First-principles data

1. Sr₂MnZnO₂Se₂ (Cm): r²SCAN (remark: doubtful) hole effective mass m_h* harmonically averaged over directions 1.137 mₑ
2. LiCaYF₆ (P3): WC (remark: doubtful) hole effective mass m_h* harmonically averaged over directions 1.798 mₑ
3. C₆H₈Cl₂N₂Ni (P2/c): DFT-LDA (remark: doubtful) hole effective mass m_h* harmonically averaged over directions 2.452 mₑ
4. B₆As₅Sb (Pm), (100)-plane biaxial strain: -2%: TASK hole effective mass m_h* harmonically averaged over directions 0.198 mₑ
5. ordered PbCdS₀.₅Se₁.₅ (Pm): GLLB-SC hole effective mass m_h* harmonically averaged over directions 0.526 mₑ
6. CaZrN₂O₈ (P-3): mBJ hole effective mass m_h* harmonically averaged over directions 2.136 mₑ
7. ordered MgGeP₁.₅Sb₀.₅ (C2): HSE hole effective mass m_h* harmonically averaged over directions 0.261 mₑ
8. SeO₂ (selenium(IV) oxide) (Cc): rev-vdW-DF2 (remark: doubtful: it relaxed to a cell whose proportions differ from the given one's by over 8%) hole effective mass m_h* harmonically averaged over directions 2.705 mₑ
9. ZnAl₂SnO₆ (R3), R3 chemical order, 77% hetero-pairs: GGA-PBEsol hole effective mass m_h* harmonically averaged over directions 2.172 mₑ, relative energy vs. the R3 ordering with 100% heteroatomic pairs 6.075 meV atom⁻¹
10. Ca2SnTe3 (Immm): GGA-PBEsol (remark: doubtful) hole effective mass m_h* harmonically averaged over directions 0.300 mₑ
11. C₂₄H₁₅F₆O₈BiS₈ (P-1): rVV10 (remark: doubtful) hole effective mass m_h* harmonically averaged over directions 1.936 mₑ
12. Hf₃S₄Se₂ (P3m1): DFT-LDA hole effective mass m_h* harmonically averaged over directions 0.287 mₑ
13. Pb₂ZnSe₃ (Cc): GGA-PBEsol hole effective mass m_h* harmonically averaged over directions 0.444 mₑ
14. monoclinic zirconium dioxide: r²SCAN (remark: doubtful) hole effective mass m_h* harmonically averaged over directions 2.655 mₑ
15. AuBO2 (Cc): GGA-PBEsol (remark: doubtful: two programs disagree under PBEsol) hole effective mass m_h* harmonically averaged over directions 0.594 mₑ
16. Sr₂Ca₄SeTe₅ (C2/m), uniaxially strained by +2% along [010]: r²SCAN hole effective mass m_h* harmonically averaged over directions 0.384 mₑ, E_strained − E_unstrained 2.254 meV atom⁻¹, uniaxial stress σ (positive in tension) 1.116 GPa